Computed values

We ran r2SCAN on ZrOSe in P2₁3, no. 198 (calculated at 600 K) and found that its cubic forces at classical thermal displacements percent of harmonic is 19, its four phonon percent of heat carrying phonons scattering is 5 and its tunnelling percent of conductivity is 5.

We ran r2SCAN on RhBiAs in P21/c and found that its mean Bader basin volume (Rh) is 17.9 Å³, its mean Bader basin volume (Bi) is 24.9 Å³ and its mean Bader basin volume (As) is 20.2 Å³.

When Zn₄S₂SeTe in Pm, no. 6 (uniaxial strain ε = +0.8% along [100]) is calculated with PBEsol, the lowest optical phonon at the zone centre (negative if imaginary) is 46.54 cm⁻¹.

We ran r2SCAN on Mg₃CuAu₂ in Cmmm, no. 65 and found that its unscreened plasma energy of free electrons is 8.12 eV, its least unscreened plasma energy over polarisations is 7.99 eV, its lowest plasmon is 8.54 eV, its plasmonic quality −ε1/ε2 at 633 nm is 1.9, its sunlight absorbed by an opaque piece is 15 % and its daylight through a 10 nm film is 24 %.